{"formula": "matlockite-type NdOCl", "case": "S substituting for Cl, at the defect's most favorable μ limit", "xc": "r2SCAN with HSE06 band edges", "remark": "further charges may be stable", "defect formation enthalpy with the Fermi energy at midgap [eV]": 0.26}
{"formula": "K2HgAuCl6", "sg": "C2/m", "xc": "r2SCAN+rVV10", "energy above the hull (EAH) [meV atom⁻¹]": 42, "energy of cohesion [eV per atom]": 2.73, "density [g cm⁻³]": 4.12, "DFT+SOC formation energy [eV per atom]": -1.304}
{"formula": "MgRh2Ge", "sg": "Fm-3m", "xc": "r²SCAN", "elastic constant C11 [GPa]": 281, "elastic constant C12 [GPa]": 133, "elastic constant C44 [GPa]": 83.3}
{"formula": "AgZr6N4", "sg": "Cmcm", "xc": "r²SCAN", "energy width ΔE of the hyperbolic window [eV]": 0.00, "average interband ε₂ between 800 and 2500 nm": 39}